DFT results

CaPt3P [P4/nmm] by r2SCAN+rVV10 -> unit cell volume (Z = 2) 173.9 Å³
BiCuAg₂O₄ [P1, #1] by r2SCAN -> unit-cell volume (Z = 1) 120.2 Å³
Nb₂W₃ [I4/mmm, #139] by r2SCAN -> unit-cell volume (10 atoms) 166.1 Å³, volume per atom 16.61 Å³
Au₄Mg₂LaCa [P4/mmm, #123] by r2SCAN -> cell volume (8 atoms) 175.3 Å³
BaAg2PbSi [I4mm] by r2SCAN -> unit-cell volume 251.4 Å³, number of formula units Z 2
TiTaNb2Co4 [Amm2] by PET-MAD-S 1.6 (machine-learned potential) -> unit-cell volume (16 atoms) 218.3 Å³
Sn₂Ge₉Pb [P3m1, #156] by HSE06 -> volume of the conventional unit cell 315.9 Å³, number of formula units Z 1
Ag₅F₄Br [I4/m, #87] by PET-MAD-S 1.6 (machine-learned potential) -> cell volume V 328.0 Å³, number of formula units Z 2